DFT results

When Co3Fe(PO4)4 [Pm] is calculated with r2SCAN+U and HSE06, the 11 component of the elastic stiffness tensor in Voigt notation is 143 GPa, the 12 component of the elastic stiffness tensor in Voigt notation is 5.4 GPa, the 13 component of the elastic stiffness tensor in Voigt notation is 66.9 GPa, the 22 component of the elastic stiffness tensor in Voigt notation is 121 GPa, the 23 component of the elastic stiffness tensor in Voigt notation is 1.5 GPa and the 33 component of the elastic stiffness tensor in Voigt notation is 177 GPa.
We ran PBEsol on LuCo [Pm-3m] and found that its V/N is 16.5 Å³/atom.